Simulation summary

Formula, Symmetry, Case, Functional, Result
MnP-type IrSi (011)–TiN (001) interface, -, -, r2SCAN+rVV10, "ideal work of separation (W_sep) 2.04 J m-2; min(W_sep, 2γ_metal) 2.04 J m-2; wetting angle θ 82 deg; vertical distance across the interface 1.90 Å"
Cu2CrSe4, P-42m, "sheet, 2 layers", rev-vdW-DF2, surface ionization potential 5.07 eV
C11b HfPd2, -, -, r2SCAN meta-GGA, Pd quadrupolar coupling constant CQ (absolute value) 155 MHz; Pd NQR frequency ν_NQR (highest line) 46.6 MHz
In5GaAsP3Sb2, P1, -, DFT (PBEsol), bulk modulus 57 GPa